{"compound": "Sb occupying the Si site at the SiO2/Si(110) boundary, graded model", "system": "incorporated dose: 1.59x10^14 at/cm2", "method": "HSE06 hybrid DFT", "remark": "another sort of site lies lower; a nearly equal site gives another shift; energies inside the oxide are probably several eV too high; an idealized interface; this method failed its lab check", "substitutional impurity energy in the bulk of the silicon, referenced to the principal interfacial site [eV]": 0.09, "dopant energy on the Si lattice site in the second Si atomic layer from the interface, relative to the primary interface site [eV]": 0.00, "site preference energy for O substitution in the interface, measured from the main interface site [eV]": -0.07, "energy for Si-site substitution in the SiO2 interior with respect to the main interfacial site [eV]": 5.50}
{"compound": "C10H14O2", "space_group": "P2_1/c, monoclinic", "method": "r2SCAN+rVV10", "ΔE_hull [meV atom⁻¹]": 160, "energy of cohesion [eV atom⁻¹]": 4.65, "calculated density [g/cm^3]": 1.28}
{"compound": "C2 Gd6 N1 O3", "space_group": "C2/m, monoclinic", "method": "r2SCAN meta-GGA", "average volume per atom [Å³ per atom]": 15.6}
{"compound": "TbDyO2(CN2)", "space_group": "P3m1", "method": "r2SCAN meta-GGA", "remark": "4f levels left out", "ΔE_hull [meV atom⁻¹]": 0.0, "calculated density [g/cm^3]": 6.68}
{"compound": "Fe2Sb3Te", "space_group": "Pm", "method": "r2SCAN meta-GGA", "single-crystal elastic constant C44 [GPa]": 54.5, "single-crystal elastic constant C55 [GPa]": 96.6, "single-crystal elastic constant C66 [GPa]": 81.1, "single-crystal elastic constant C15 [GPa]": 0.7, "single-crystal elastic constant C25 [GPa]": -3.3, "single-crystal elastic constant C35 [GPa]": 0.5}
{"compound": "Ba2ScPd4Sn3", "space_group": "P-4m2", "method": "r2SCAN meta-GGA", "density of states at the Fermi level [per eV per atom]": 0.53}
{"compound": "BaSi6 on 6H-SiC(0001)", "method": "r2SCAN with HSE06 band edges", "remark": "this method failed its lab check", "electron injection barrier [eV]": 0.63, "hole injection barrier [eV]": 2.28}
{"compound": "Ni3 Si1", "space_group": "Fm-3m, cubic", "method": "r2SCAN meta-GGA", "formation energy [eV atom⁻¹]": -0.35, "measured": "Ni3 Si1 (L12, Pm-3m): formation enthalpy -148.5 kJ/mol, or -0.3848 eV/atom"}
{"compound": "Cr2 Cs1 F11 Sr2", "space_group": "I4/mmm, tetragonal", "method": "r2SCAN+U", "Pugh's ratio B/G": 2.96, "P-wave velocity V_P [km s⁻¹]": 4.15, "sound velocity v_T (shear mode) [km s⁻¹]": 2.00, "average speed of sound [km s⁻¹]": 2.25, "Θ_D [K]": 267, "minimum lattice thermal conductivity κ_min [W/m-K]": 0.72}
{"compound": "Ge4 S1 Se3", "space_group": "P-1, triclinic", "system": "3d5/2 core orbital of germanium", "method": "HSE06 hybrid DFT", "binding energy relative to the valence band maximum [eV]": 29.28}
{"compound": "Au1 Cl1 O3 Se1", "space_group": "P-1, triclinic", "system": "N on the O site, 2i, frac. coords. 0.09 0.0 0.68, atomic μ fixed by the host's decomposition phases", "method": "r2SCAN+rVV10 with HSE06 band edges", "formation energy (E_F = E_g/2) [eV]": 4.01}
{"compound": "I-42d AgAlTe2(110) on F-43m AlSb(110)", "method": "r2SCAN+rVV10", "work of separation [J/m²]": 1.11, "distance between the closest film and substrate atoms [Å]": 2.64, "interfacial dipole step Δ_dip [eV]": -0.06}
{"compound": "SrCaS2", "space_group": "P4/nmm", "system": "at 600 K", "method": "r2SCAN+rVV10", "cutoff frequency for 50% of the phonon heat transport in 100 nm grains [cm⁻¹]": 91, "cutoff frequency for 90% of the phonon heat transport in 100 nm grains [cm⁻¹]": 155}
{"compound": "C17H11NdO11", "space_group": "P-1, triclinic", "method": "HSE06 hybrid DFT", "remark": "4f levels left out", "calculated min. direct gap [eV]": 4.07}
{"compound": "Ba2CuGaS4", "space_group": "P21/m", "method": "HSE06 hybrid DFT", "calculated min. direct gap [eV]": 2.61, "calculated electronic band gap E_g with SOC included [eV]": 2.45}
{"compound": "Li3 S4 Ti1 Tl1", "space_group": "P-43m, cubic", "system": "S self-interstitial", "method": "r2SCAN+rVV10 with HSE06 band edges", "unpaired electron count at charge +2": 0.00, "unpaired electron count at charge +1": 1, "unpaired electron count at charge 0": 0.00, "unpaired electron count at charge -2": 0.00}